Within DFT (PBEsol), wurtzite GaN in P63mc (-2.4% uniaxial strain along [1-100]) is found to have an E(ε) − E(0) of 6.008 meV atom⁻¹ and a σ (uniaxial, tension positive) of -6.918 GPa.

orthorhombic ordered AlP0.5Sb0.5 in Pmc2_1 (under biaxial strain of +0.5% in the (001) plane) was studied in r2SCAN meta-GGA, where its E(ε) − E(0) equals 0.613 meV atom⁻¹ and its ⟨σ∥⟩ (tension positive) equals 0.792 GPa.

MgZnO2 in P-4m2 (+1% biaxial strain in the (001) plane) was studied in DFT (PBEsol), where its E(ε) − E(0) equals 0.631 meV atom⁻¹ and its ⟨σ∥⟩ (tension positive) equals 0.904 GPa.

orthorhombic Ca2Co2CuO5 in Amm2 (under biaxial strain of +1% in the (001) plane) was studied in PET-OMat-S (machine-learned potential), where its E(ε) − E(0) equals 0.933 meV atom⁻¹ and its ⟨σ∥⟩ (tension positive) equals 1.116 GPa.

trigonal CsRb2At3 in P-3m1 (ε_biax = +1% in the (0001) plane, all other strains zero) was studied in DFT (PBEsol), where its E(ε) − E(0) equals 0.596 meV atom⁻¹ and its ⟨σ∥⟩ (tension positive) equals 0.192 GPa.

Within MACE-MPA-0 (machine-learned potential), orthorhombic InSnBi in Pnma (under biaxial strain of +0.5% in the (010) plane) is found to have an E(ε) − E(0) of 0.261 meV atom⁻¹ and a ⟨σ∥⟩ (tension positive) of 0.280 GPa.

Within rigid-ion Morse (force field), MgMnO2 in P21/m (+0.75% shear strain between [100] and [010]) is found to have an E(ε) − E(0) of 0.153 meV atom⁻¹ and a shear stress τ of 0.639 GPa.

AgTlSe in Pnma (-2.4% biaxial strain in the (010) plane) was studied in DFT (PBEsol), where its E(ε) − E(0) equals 4.512 meV atom⁻¹ and its ⟨σ∥⟩ (tension positive) equals -1.313 GPa.

MgZn2O3 in I-4m2 (-2.25% biaxial strain in the (110) plane) was studied in r2SCAN meta-GGA, where its E(ε) − E(0) equals 4.361 meV atom⁻¹ and its ⟨σ∥⟩ (tension positive) equals -2.668 GPa.

Within HSE06 hybrid DFT, bcc Na (under biaxial strain of -0.75% in the (111) plane) (remark: doubtful: the k-mesh, or the interpolation on it, may be too coarse) is found to have an E(ε) − E(0) of 0.247 meV atom⁻¹.

tetragonal LaOsSi3 in I4mm (under biaxial strain of -2% in the (001) plane) was studied in PET-OMat-S (machine-learned potential), where its E(ε) − E(0) equals 9.901 meV atom⁻¹ and its ⟨σ∥⟩ (tension positive) equals -4.386 GPa.

Within MACE-MPA-0 (machine-learned potential), ferberite (FeWO4) in P2/c (ε_biax = +2.25% in the (001) plane, all other strains zero) is found to have an E(ε) − E(0) of 10.27 meV atom⁻¹ and a ⟨σ∥⟩ (tension positive) of 5.807 GPa.